LDA gives In$_6$PAs$_4$Sb [P3m1] a formation enthalpy of -0.17 eV/atom.

BEEF-vdW gives D022 TaNi$_3$ [I4/mmm] a formation enthalpy of -0.34 eV/atom.

SCAN predicts that Cr$_2$Rh [Fd-3m] (remark: doubtful: it includes the strain energy of another functional's geometry) has a formation enthalpy of 0.13 eV/atom.

r²SCAN predicts that NbPd$_6$Tl [P4/mmm] has a formation enthalpy of -0.38 eV/atom.

LDA gives W2CoPtNi2 [P4mm] a formation enthalpy of -0.02 eV/atom.

r²SCAN gives SrFe$_2$Ge$_2$ [C2/m] a formation enthalpy of -0.26 eV/atom.

r²SCAN predicts that PaTiN$_3$ [Pnma] has a formation enthalpy of -1.79 eV/atom.

r2SCAN+U+rVV10 gives Rb3Cu2Br2Cl5 [I4/mmm] a formation enthalpy of -1.42 eV/atom.

BLYP predicts that NaBa2CsCl6 [R3] has a formation enthalpy of -2.54 eV/atom.

r²SCAN predicts that CaSbO$_3$ [R3] has a formation enthalpy of -2.21 eV/atom.

r²SCAN gives CrCm$_6$Si$_2$S$_{14}$ [P3] a formation enthalpy of -1.79 eV/atom.

Experiment gives Cr2Al (C11, I4/mmm) a formation enthalpy of -32.7 kJ/mol. WC predicts that Cr$_2$Al [I4/mcm] has a formation enthalpy of 0.30 eV/atom.

r2SCAN+U predicts that Cu$_3$Pt$_2$O$_5$ [P4$_2$/m] has a formation enthalpy of -0.74 eV/atom.

r²SCAN predicts that Sc$_6$CSe$_3$S$_2$ [C2/m] has a formation enthalpy of -1.82 eV/atom.

GGA-PBEsol predicts that HfNbWC$_2$ [R3m] has a formation enthalpy of -0.56 eV/atom.

GGA-PBE predicts that langasite-type Ca$_3$Ga$_3$TaSi$_2$O$_{14}$ has a formation enthalpy of -2.64 eV/atom.

r²SCAN predicts that Li2MgSnSe4 [P2/m] has a formation enthalpy of -1.05 eV/atom.

PET-MAD-S 1.6 (machine-learned potential) predicts that Al$_2$SbAsS$_6$Se$_2$ [P1] has a formation enthalpy of -0.53 eV/atom.

rSCAN predicts that MgBeGeSiAs4 [I-4] (remark: doubtful: it includes the strain energy of another functional's geometry) has a formation enthalpy of -0.29 eV/atom.

HSE predicts that Ba3V2O8 [R-3m] has a formation enthalpy of -2.98 eV/atom.

HSE gives Y$_6$RuSb$_2$ [P-62m] (remark: doubtful: it includes the strain energy of another functional's geometry) a formation enthalpy of -0.82 eV/atom.

r2SCAN+U+rVV10 gives CuPd2Br6 [C2/c] a formation enthalpy of -0.36 eV/atom.

r²SCAN gives Mn2Ni [Pnma] a formation enthalpy of -0.15 eV/atom.

r2SCAN+rVV10 predicts that Cs2BaPbSb2 [Pmc21] has a formation enthalpy of -0.77 eV/atom.

r²SCAN predicts that La4Lu2O9 [P-3m1] has a formation enthalpy of -3.67 eV/atom.

r2SCAN+rVV10 predicts that Pb$_2$InGaTe$_5$ [Pna2$_1$] has a formation enthalpy of -0.41 eV/atom.

rSCAN gives GaAl$_5$P$_4$Sb$_2$ [Cm] (remark: doubtful: it includes the strain energy of another functional's geometry) a formation enthalpy of -0.50 eV/atom.

r²SCAN gives Be$_2$GaAl$_5$Si$_2$N$_{10}$ [P2$_1$] a formation enthalpy of -1.41 eV/atom.

r²SCAN gives Zr$_3$AsN [Cmcm] a formation enthalpy of -1.45 eV/atom.

r²SCAN predicts that Y$_2$RuIn [Fm-3m] has a formation enthalpy of -0.40 eV/atom.

r²SCAN gives In$_2$GaAlAs$_4$ [I-4] a formation enthalpy of -0.46 eV/atom.

r²SCAN gives Tb4FeGa12 [Im-3m] a formation enthalpy of -0.57 eV/atom.